Computed values

Au₃Ni₈Zr (R3m); r²SCAN; V/N: 12.9 Å3/atom